Computed values

formula & symmetry & functional & result \\
\hline
SrAgSeF & P4/nmm, no. 129 & r2SCAN+rVV10 & unit cell volume 158.2 Å³; number of atoms in the cell 8; volume per atom 19.77 Å³ \\
C15 ZrMo2 & Fd-3m, no. 227 & PET-OMat-S (machine-learned potential) & unit cell volume 441.3 Å³; number of formula units Z 8; volume per atom 18.39 Å³ \\
ScNbC2 & P4/mmm & r2SCAN meta-GGA & volume of the unit cell (Z = 1) 46.73 Å³ \\
AgGaAl2 & R-3m, no. 166 & r2SCAN+rVV10 & unit cell volume (hexagonal axes, Z = 3) 196.7 Å³; volume per atom 16.39 Å³ \\
Mo3WO12 & Cm, no. 8 & PET-MAD-S 1.6 (machine-learned potential) & cell volume V 451.7 Å³; number of atoms in the cell 32 \\
Pd3P2S8 & P-3m1 & PBE+D3 & cell volume (Z = 1) 291.2 Å³; volume per atom 22.40 Å³ \\
molybdenum dioxydifluoride & Cmcm, no. 63 & r2SCAN meta-GGA & unit-cell volume 266.6 Å³; number of atoms in the cell 20 \\
BaScAgSe3 & Cmcm, no. 63 & r2SCAN+D3(BJ)-ATM & unit cell volume (24 atoms) 603.9 Å³ \\
Ca5Ni2As & I4/mcm, no. 140 & r2SCAN meta-GGA & cell volume (32 atoms) 805.4 Å³; volume per atom 25.17 Å³ \\
CsH2AsO4 & Fdd2 & r2SCAN meta-GGA & conventional cell volume 1024 Å³; number of atoms in the cell 64; volume per atom 16.00 Å³ \\
SrAgBiSe3 & P21/m, no. 11 & r2SCAN+D3(BJ) & volume of the conventional unit cell (12 atoms) 322.6 Å³ \\
GaAlSb2 & C2/m, no. 12 & r2SCAN meta-GGA & conventional cell volume 472.8 Å³; number of formula units Z 4; volume per atom 29.55 Å³ \\
Ra2Ba2O(O2)3 & P4/nmm, no. 129 & HSE06 hybrid DFT & cell volume (22 atoms) 406.6 Å³ \\
Pb2ClF5 & I4mm, no. 107 & r2SCAN meta-GGA & unit-cell volume 391.0 Å³; number of formula units Z 2; volume per atom 24.44 Å³ \\
In3GaP3Sb & Cm, no. 8 & MACE-MPA-0 (machine-learned potential) & unit cell volume 435.5 Å³; number of formula units Z 2 \\
K2PtF4 & P4/mmm & DFT (PBEsol) & volume of the conventional unit cell (7 atoms) 126.6 Å³; volume per atom 18.09 Å³ \\